First-principles data

DFT (PBEsol) predicts that Sr₂ZrRuO₆ (P4/mmm, tetragonal) (remark: not the ground state) has a magnetic moment of 0.74 μB/formula unit.